Calculated properties

Crystal; Space group; Method; Result
Na2Pd3O4; Immm; optPBE-vdW; "unit cell volume 227.9 Å³; number of atoms in the cell 18; volume per atom 12.66 Å³"
BaRu2GeAs; I4mm; optB86b-vdW; unit cell volume (Z = 2) 206.9 Å³
Be2Ga2O5; C222_1; r2SCAN meta-GGA; unit cell volume (36 atoms) 312.5 Å³
YAgS2; P-42_1m; DFT-LDA; "unit cell volume 163.3 Å³; number of atoms in the cell 8; volume per atom 20.41 Å³"
MgZnCl4; Cmmm; PBEsol+D3(BJ); "unit cell volume (12 atoms) 243.9 Å³; volume per atom 20.32 Å³"
Ca2MnCl6; R-3; r2SCAN+rVV10; "unit cell volume (hexagonal axes) 693.3 Å³; number of atoms in the cell 27"
Pt2CoNiCu2Al4; Cm; PET-OMat-S (machine-learned potential); "unit cell volume (Z = 2) 293.1 Å³; volume per atom 14.65 Å³"
C7Sn; Cm; DFT-LDA; unit cell volume (16 atoms) 161.2 Å³
Y4Si3H4Br4F10; P-1; r2SCAN meta-GGA; unit cell volume (50 atoms) 880.0 Å³
Mg8InTe6Se3; P1; HSEsol; unit cell volume (Z = 2) 1107 Å³
GeAs2Te4; R-3m; r2SCAN+rVV10; "unit cell volume (hexagonal axes) 577.3 Å³; number of formula units Z 3"
MgYAlGe2; P3m1; DFT-LDA; unit cell volume (5 atoms) 104.3 Å³